Simulation summary

formula & symmetry & functional & remark & result \\
\hline
orthorhombic Ag$_2$PdPtS$_4$ & Cmmm & r2SCAN meta-GGA & - & unit cell volume 654.4 Å³; number of atoms in the cell 32 \\
trigonal RbKNaRhH$_6$ & P3m1 & PET-OMAD-S (machine-learned potential) & - & unit-cell volume 167.7 Å³; number of atoms in the cell 10 \\
Mg3HgSe4 & Pmm2 & r2SCAN meta-GGA & - & cell volume V 215.9 Å³; number of atoms in the cell 8 \\
Ge2Bi2SeSTe3 & Cm & GGA-PBEsol & - & cell volume V (18 atoms) 520.9 Å³ \\
K2O & P63/mmc & HSE06+D3 & - & volume of the conventional unit cell 106.8 Å³; number of formula units Z 2 \\
Sc2W4Ga3C3 & C2/c & r2SCAN meta-GGA & - & unit cell volume 671.5 Å³; number of formula units Z 4; volume per atom 13.99 Å³ \\
CsBrF & I4/mmm & r2SCAN+rVV10 & - & unit cell volume 357.1 Å³; number of formula units Z 4 \\
rutile NiF2 & P42/mnm & GGA-PBE & doubtful & cell volume 67.15 Å³; number of formula units Z 2; volume per atom 11.19 Å³ \\
monoclinic Mg$_5$Zn$_3$ & C2/m & r2SCAN meta-GGA & - & volume of the conventional unit cell 607.0 Å³; number of formula units Z 4 \\
VRuSi & F-43m & GGA-PBEsol & - & volume of the conventional unit cell (Z = 4) 181.2 Å³; volume per atom 15.10 Å³ \\
cubic RuAl$_3$ & Pm-3n & optB88-vdW & - & unit-cell volume (Z = 2) 120.1 Å³ \\
triclinic H$_4$P$_3$O$_2$Cl$_7$ & P1 & r2SCAN+D4 & - & conventional cell volume 356.3 Å³; number of atoms in the cell 16 \\